Calculated properties

| Formula | Symmetry | Method | Remark | Result |
|---|---|---|---|---|
| Zr3Bi2Sb | No. 63 | PET-MAD-S 1.6 (machine-learned potential) | - | conventional cell volume 596.4 Å³; number of formula units Z 4 |
| BaZnInSn | No. 160 | PET-OMat-S (machine-learned potential) | - | conventional cell volume (hexagonal axes, Z = 3) 372.4 Å³ |
| AgCo4Sn | F-43m | DFT-r2SCAN | doubtful | conventional cell volume 329.7 Å³; number of atoms in the cell 24; volume per atom 13.74 Å³ |
| VCoB | Pmma | DFT-r2SCAN | - | conventional cell volume (18 atoms) 170.1 Å³; volume per atom 9.450 Å³ |
| InGaAsSb | No. 25 | PET-OMat-S (machine-learned potential) | - | conventional cell volume (4 atoms) 119.4 Å³; volume per atom 29.86 Å³ |
| PtB (platinum monoboride) | No. 166 | DFT (LDA) | - | conventional cell volume (hexagonal axes, 12 atoms) 133.8 Å³ |
| Na3Co(CO3)(PO4) (sodium cobalt carbonophosphate) | No. 4 | r²SCAN+U | - | conventional cell volume 299.5 Å³; number of atoms in the cell 26; volume per atom 11.52 Å³ |
| CsPb2F5 | I4/mmm | rev-vdW-DF2 | - | conventional cell volume 312.9 Å³; number of formula units Z 2 |
| VFe5S8 | No. 6 | DFT-PBEsol | - | conventional cell volume (14 atoms) 208.0 Å³; volume per atom 14.85 Å³ |
| α-InCl | P213 | r²SCAN+rVV10 | - | conventional cell volume 1793 Å³; number of atoms in the cell 64 |
| EuGe2-type CaSi2 | P-3m1 | DFT-PBE | - | conventional cell volume (Z = 1) 64.55 Å³ |
| BaSnO3 (barium tin oxide) | No. 194 | DFT-r2SCAN | - | conventional cell volume 862.8 Å³; number of atoms in the cell 60 |